According to DFT (r2SCAN), manganese aluminum germanide (MnAlGe) (Amm2, orthorhombic) has an energy above the convex hull of 132 meV per atom, a cohesive energy of 3.65 eV per atom, an electronic density of states at the Fermi level N(EF) of 0.26 per eV per atom, a γ_bare of 1.83 mJ/(mol K²) and a mass per unit volume of 5.31 g cm⁻³. As measured, MnAlGe (tetragonal, P4/nmm) has a density of 5.65 g/cm³.
According to DFT (r2SCAN), TiTaNb (P3m1) has an energy above the convex hull of 35 meV per atom, a cohesive energy of 6.33 eV per atom, an electronic density of states at the Fermi level N(EF) of 1.21 per eV per atom, a γ_bare of 8.58 mJ/(mol K²), a mass per unit volume of 10.04 g cm⁻³ and a ΔHf (incl. SOC) of 0.029 eV per atom.